Calculations on CdTm$_{2}$Ge$_{2}$ in P4/mbm with r2SCAN yield a conventional cell volume of 213.2 Å³ and a number of atoms in the cell of 10.
Calculations on MnCo2Cu4Pt in Fmm2 with MACE-MPA-0 (machine-learned potential) yield a volume of the unit cell of 402.6 Å³ and a number of formula units Z of 4.
Calculations on BiRbO$_{3}$ in R$\bar{3}$ with r2SCAN yield a unit cell volume (hexagonal axes, Z = 6) of 551.1 Å³.
With MS-B86bl, we obtain for HgAg$_{2}$SiSeTe$_{3}$ in Cm a volume of the unit cell of 487.2 Å³ and a number of atoms in the cell of 16.
With r2SCAN+rVV10, we obtain for TlLuOS in P-3m1 a unit-cell volume (8 atoms) of 164.1 Å³ and a volume per atom of 20.51 Å³.
Calculations on L12 Pt$_{3}$Sc in Pm$\bar{3}$m with revPBE+D3 yield a cell volume V of 60.92 Å³ and a number of atoms in the cell of 4.
With optB88-vdW, we obtain for Pt$_{6}$PdNiGe$_{4}$ in Pm a unit cell volume (12 atoms) of 191.0 Å³.
Calculations on TiHfO$_{4}$ in I$\bar{4}$m2 with LDA yield a unit-cell volume (12 atoms) of 148.0 Å³.
With MACE-MPA-0 (machine-learned potential), we obtain for CoFe in Amm2 a cell volume of 139.2 Å³, a number of formula units Z of 6 and a volume per atom of 11.60 Å³.
With r2SCAN+rVV10, we obtain for K3AuSe2 in R-3c a unit cell volume (hexagonal axes, Z = 6) of 1222 Å³ and a volume per atom of 33.94 Å³.
Calculations on Rh$_{4}$Ni$_{6}$Ac$_{5}$B$_{10}$C$_{5}$ in I4/mmm with r2SCAN yield a unit-cell volume of 769.2 Å³, a number of formula units Z of 2 and a volume per atom of 12.82 Å³.
Calculations on CrMo2Fe6Si3 in Immm with MACE-MPA-0 (machine-learned potential) yield a unit cell volume (24 atoms) of 275.5 Å³ and a volume per atom of 11.48 Å³.